{"formula": "Sr5GeP2", "sg": "P212121", "xc": "DFT (r2SCAN)", "density [g/cm³]": 3.75, "formation energy with respect to competing phases [meV per atom]": 29, "cohesive energy [eV atom⁻¹]": 3.45}